r2SCAN with HSE06 band edges predicts that a fluorine interstitial (F_i) in alpha-PbO2-type magnesium fluoride has a number of singly occupied orbitals in the +1 charge state of 0.00, a number of singly occupied orbitals in the 0 charge state of 1 and a number of singly occupied orbitals in the -1 charge state of 0.00.
r2SCAN with HSE06 band edges predicts that a beryllium interstitial (Be_i) in RbBe2P3O10 in C2/c has a number of singly occupied orbitals in the +2 charge state of 0.00, a number of singly occupied orbitals in the 0 charge state of 0.00, a number of singly occupied orbitals in the -2 charge state of 0.00 and a number of singly occupied orbitals in the -3 charge state of 1.
r2SCAN+rVV10 with HSE06 band edges predicts that a tellurium interstitial (Te_i) in KNaTe (potassium sodium telluride) in Pnma has a number of singly occupied orbitals in the +2 charge state of 0.00, a number of singly occupied orbitals in the +1 charge state of 1, a number of singly occupied orbitals in the 0 charge state of 0.00 and a number of singly occupied orbitals in the -2 charge state of 0.00.
r2SCAN with HSE06 band edges gives oxygen replacing phosphorus (O_P) in IrPTe in Pbca a number of singly occupied orbitals in the +1 charge state of 0.00, a number of singly occupied orbitals in the 0 charge state of 1 and a number of singly occupied orbitals in the -1 charge state of 0.00.
r2SCAN with HSE06 band edges gives fluorine replacing oxygen (F_O) in Ag2Ti4O9 (silver titanium oxide) in C2/m (crystallographic site 4i, (x, y, z) = (0.48, 0, 0.14)) (remark: further charges may be stable) a number of singly occupied orbitals in the +1 charge state of 0.00 and a number of singly occupied orbitals in the 0 charge state of 1.
r2SCAN with HSE06 band edges gives a missing nitrogen atom (v_N) in Sr2TaN3 (strontium tantalum nitride) in Cmc2_1 (8b position, fractional coordinates 0.14, 0.2, 0.53) (remark: further charges may be stable) a number of singly occupied orbitals in the +2 charge state of 1, a number of singly occupied orbitals in the +1 charge state of 0.00 and a number of singly occupied orbitals in the 0 charge state of 1.
r2SCAN with HSE06 band edges predicts that a missing sulfur atom (v_S) in Li2SrGeS4 in I-42m (remark: further charges may be stable) has a number of singly occupied orbitals in the +2 charge state of 0.00, a number of singly occupied orbitals in the +1 charge state of 1 and a number of singly occupied orbitals in the 0 charge state of 0.00.
r2SCAN with HSE06 band edges gives lanthanum replacing barium (La_Ba) in Ba4AgAuO6 (barium silver gold oxide) in Cmcm (on the 8g position, fractional coordinates 0.15, 0.93, 0.25) a number of singly occupied orbitals in the +1 charge state of 0.00, a number of singly occupied orbitals in the 0 charge state of 1 and a number of singly occupied orbitals in the -1 charge state of 0.00.
r2SCAN with HSE06 band edges predicts that vanadium replacing zirconium in wadeite (K2ZrSi3O9) has a number of singly occupied orbitals in the +1 charge state of 0.00, a number of singly occupied orbitals in the 0 charge state of 1, a number of singly occupied orbitals in the -1 charge state of 2 and a number of singly occupied orbitals in the -2 charge state of 3.
r2SCAN with HSE06 band edges gives fluorine replacing tellurium (F_Te) in CoGeTe in Pbca a number of singly occupied orbitals in the +1 charge state of 0.00 and a number of singly occupied orbitals in the 0 charge state of 1.
r2SCAN with HSE06 band edges gives silicon replacing nitrogen (Si_N) in α-germanium nitride (6c site (0.0, 0.68, 0.04)) a number of singly occupied orbitals in the +3 charge state of 0.00, a number of singly occupied orbitals in the +1 charge state of 0.00, a number of singly occupied orbitals in the 0 charge state of 1 and a number of singly occupied orbitals in the -1 charge state of 0.00.
r2SCAN+rVV10 with HSE06 band edges gives interstitial Mg in SrMg2As2 in P-3m1 (remark: further charges may be stable) a number of singly occupied orbitals in the +2 charge state of 0.00, a number of singly occupied orbitals in the +1 charge state of 1 and a number of singly occupied orbitals in the 0 charge state of 0.00.
r2SCAN with HSE06 band edges gives magnesium replacing copper (Mg_Cu) in SrCuInS3 (strontium copper indium sulfide) in P2_1/m (remark: further charges may be stable) a number of singly occupied orbitals in the +1 charge state of 0.00 and a number of singly occupied orbitals in the 0 charge state of 1.
r2SCAN with HSE06 band edges gives phosphorus replacing silicon (P_Si) in Cu2MgSiS4 in I-42m a number of singly occupied orbitals in the +1 charge state of 0.00, a number of singly occupied orbitals in the 0 charge state of 1, a number of singly occupied orbitals in the -1 charge state of 0.00 and a number of singly occupied orbitals in the -3 charge state of 0.00.
r2SCAN+rVV10 with HSE06 band edges gives N on Se's site in BaB2Se4 in Cccm (site 8l at 0.25 0.89 0) a number of singly occupied orbitals in the +1 charge state of 0.00, a number of singly occupied orbitals in the 0 charge state of 1 and a number of singly occupied orbitals in the -1 charge state of 0.00.
r2SCAN with HSE06 band edges gives gallium on the selenium site (Ga_Se) in calcium selenogallate (CaGa2Se4) in Fddd (Wyckoff site 32h, x = 0.0, y = 0.09, z = 0.25) (remark: further charges may be stable) a number of singly occupied orbitals in the +3 charge state of 0.00, a number of singly occupied orbitals in the +2 charge state of 1, a number of singly occupied orbitals in the +1 charge state of 0.00, a number of singly occupied orbitals in the -1 charge state of 0.00, a number of singly occupied orbitals in the -2 charge state of 1 and a number of singly occupied orbitals in the -3 charge state of 0.00.
r2SCAN+rVV10 with HSE06 band edges predicts that N on Se's site in AgMg2InSe4 in Cm (site 2a at 0.19 0 0.2) has a number of singly occupied orbitals in the 0 charge state of 1 and a number of singly occupied orbitals in the -1 charge state of 0.00.
r2SCAN with HSE06 band edges predicts that a hydrogen interstitial defect (H_i) in ordered Mg0.75Zn0.25O in P-43m has a number of singly occupied orbitals in the +1 charge state of 0.00, a number of singly occupied orbitals in the 0 charge state of 1 and a number of singly occupied orbitals in the -1 charge state of 0.00.
r2SCAN with HSE06 band edges gives an oxygen interstitial (O_i) in CaTa2O(P4O13)(P2O7) in C2/m a number of singly occupied orbitals in the +1 charge state of 1, a number of singly occupied orbitals in the 0 charge state of 0.00 and a number of singly occupied orbitals in the -2 charge state of 0.00.
r2SCAN with HSE06 band edges predicts that chlorine replacing oxygen (Cl_O) in SbO2F in Cc (position 4a, x/a = 0.07, y/b = 0.08, z/c = 0.75) (remark: further charges may be stable) has a number of singly occupied orbitals in the +1 charge state of 0.00 and a number of singly occupied orbitals in the 0 charge state of 1.
r2SCAN with HSE06 band edges predicts that F on O's site in delafossite AgScO2 in R-3m has a number of singly occupied orbitals in the +1 charge state of 0.00, a number of singly occupied orbitals in the 0 charge state of 1 and a number of singly occupied orbitals in the -1 charge state of 0.00.
r2SCAN with HSE06 band edges predicts that Al on Ge's site in MgGe2O5 in P-1 (site 1b at 0 0 0.5) (remark: further charges may be stable) has a number of singly occupied orbitals in the 0 charge state of 1 and a number of singly occupied orbitals in the -1 charge state of 0.00.
r2SCAN+rVV10 with HSE06 band edges gives cobalt replacing indium (Co_In) in AgCdInSe3 (silver cadmium indium selenide) in Cm a number of singly occupied orbitals in the 0 charge state of 4 and a number of singly occupied orbitals in the -1 charge state of 3.
r2SCAN with HSE06 band edges predicts that nitrogen replacing oxygen (N_O) in perovskite yttrium scandate (8d: 0.19, 0.57, 0.69) (remark: further charges may be stable) has a number of singly occupied orbitals in the +3 charge state of 0.00, a number of singly occupied orbitals in the +2 charge state of 1, a number of singly occupied orbitals in the +1 charge state of 0.00, a number of singly occupied orbitals in the 0 charge state of 1 and a number of singly occupied orbitals in the -1 charge state of 0.00.